Simulation summary

phenacite-type Ge3N4
functional: r2SCAN
equilibrium volume at 300 K: 12.41 Å^3/atom
ρ(300 K): 5.24 g cm⁻³
static bulk modulus: 199 GPa
volumetric elastic modulus at 0 K: 194 GPa
volumetric elastic modulus at 300 K: 194 GPa
isobaric heat capacity at 300 K: 115.5 J/(mol K)
experimental value: bulk modulus 218 GPa (β); Ge3N4 (phase not stated): density 5.25 g/cm³ (300 K)

CaZr4Pd5 (P4/mmm)
functional: r2SCAN
E_hull: 61 meV/atom
E_coh per atom: 5.16 eV atom⁻¹
DOS at EF: 0.77 per eV per atom
Sommerfeld parameter γ from the bare DOS at EF: 18.0 mJ/(mol K²)
calculated density: 7.98 g cm⁻³

Hf2CSb (P63/mmc)
functional: r2SCAN, harmonic
r2SCAN ratio of the top to the bottom of the first phonon gap (1 if gapless): 2.47
zero-point energy EZP from r2SCAN phonons: 42.9 meV/atom
r2SCAN vibrational entropy at 298 K: 120.4 J/(mol K)

La6In2NO (Fm-3m, #225)
functional: PET-OMAD-S (machine-learned potential)
frequency of the lowest Γ-point optical mode (negative values denote imaginary frequencies): 27.94 cm^-1
average linear thermal expansion coefficient at 300 K: 10.09 ppm/°C
Grüneisen parameter at 300 K: 1.279
Cp at 300 K: 242.9 J/(mol K)
entropy at 298.15 K: 465.0 J/(mol K)

cadmium vanadium sulfide (CdV2S6) (C2/m, #12), constrained to the MnV2S6 lattice
functional: PBEsol+DMFT
Sommerfeld coefficient γ: 11.601 mJ/(mol K²)

intermetallic HfCuAl (P-62m, #189)
functional: r2SCAN
E_hull: 0.0 meV/atom
E_coh per atom: 5.06 eV atom⁻¹
DOS at EF: 0.28 per eV per atom
Sommerfeld parameter γ from the bare DOS at EF: 1.98 mJ/(mol K²)
calculated density: 9.28 g cm⁻³
formation energy per atom including spin-orbit coupling: -0.442 eV atom⁻¹

intermetallic ZrAgAl (P-6m2, #187)
functional: r2SCAN
E_hull: 47 meV/atom
E_coh per atom: 4.37 eV atom⁻¹
DOS at EF: 0.56 per eV per atom
Sommerfeld parameter γ from the bare DOS at EF: 3.99 mJ/(mol K²)
calculated density: 6.72 g cm⁻³

ordered ScZr0.5Ti0.5Co2 (P4/mmm, #123)
functional: PBEsol+DMFT
Sommerfeld coefficient γ: 18.048 mJ/(mol K²)

intermetallic Sc5Ni2 (C2/c, #15)
functional: r2SCAN
E_hull: 10 meV/atom
E_coh per atom: 4.49 eV atom⁻¹
DOS at EF: 1.21 per eV per atom
Sommerfeld parameter γ from the bare DOS at EF: 19.88 mJ/(mol K²)
calculated density: 4.04 g cm⁻³

intermetallic ScHf5Co6 (Immm, #71)
functional: r2SCAN
E_hull: 0.0 meV/atom
E_coh per atom: 5.76 eV atom⁻¹
DOS at EF: 0.36 per eV per atom
Sommerfeld parameter γ from the bare DOS at EF: 10.2 mJ/(mol K²)
calculated density: 11.28 g cm⁻³
formation energy per atom including spin-orbit coupling: -0.418 eV atom⁻¹

HfNb3C4 (Pm-3m)
functional: r2SCAN, harmonic
r2SCAN vibrational entropy at 298 K: 149.6 J/(mol K)
highest Γ-point phonon frequency without LO-TO splitting (r2SCAN): 634 cm^-1
max. imag. phonon freq. (r2SCAN, listed as negative, 0 if none): 0 cm^-1
lowest Γ-point optical phonon frequency (r2SCAN, negative if imaginary): 182 cm^-1
r²SCAN mean phonon frequency: 372 cm^-1
zero-point energy EZP from r2SCAN phonons: 69.2 meV/atom

nickel titanium silicide (Ni2TiSi) (P63/mmc, #194)
functional: r2SCAN
E_hull: 43 meV/atom
E_coh per atom: 5.37 eV atom⁻¹
DOS at EF: 0.74 per eV per atom
Sommerfeld parameter γ from the bare DOS at EF: 7.00 mJ/(mol K²)
calculated density: 6.50 g cm⁻³